With PBE0, we obtain for Al [Fm-3m] a cell volume (4 atoms) of 64.60 Å³.

With HSEsol, we obtain for Rb2Al2Se3S [C2/c] a unit-cell volume of 1820 Å³, a number of formula units Z of 8 and a volume per atom of 28.43 Å³.

With HSEsol, we obtain for KAlS2 [C2/c] a volume of the unit cell of 1541 Å³ and a number of formula units Z of 16.

Calculations on Au2MnGeS4 [I-4] with HISS yield a unit cell volume of 347.7 Å³ and a number of atoms in the cell of 16.

With r²SCAN, we obtain for CaPuPd2P2 [P-3m1] a cell volume of 116.9 Å³ and a number of formula units Z of 1.

With vdW-DF3-opt2, we obtain for cubic Laves phase ZrCo2 a unit cell volume (Z = 8) of 320.4 Å³ and a volume per atom of 13.35 Å³.

With HSE06, we obtain for Cu2Ga2GeSiS8 [C2] a cell volume V of 576.2 Å³ and a number of atoms in the cell of 28.

Calculations on InAl3PSb3 [R3m] with r2SCAN+SOC yield a unit cell volume (hexagonal axes) of 682.8 Å³, a number of atoms in the cell of 24 and a volume per atom of 28.45 Å³.

With r2SCAN+rVV10, we obtain for Cu2ReCl6 [R-3] a volume of the conventional unit cell (hexagonal axes) of 570.5 Å³ and a number of formula units Z of 3.

Calculations on CuAu-ordered In0.5Ga0.5Sb with SevenNet-l3i5 (machine-learned potential) yield a unit-cell volume of 132.4 Å³ and a number of atoms in the cell of 4.

With r2SCAN+rVV10, we obtain for Ti2O3(SO4) [I4/mcm] a cell volume V (40 atoms) of 459.2 Å³.

Calculations on InBr [Fm-3m] with r2SCAN+SOC yield a unit cell volume of 290.7 Å³, a number of atoms in the cell of 8 and a volume per atom of 36.34 Å³.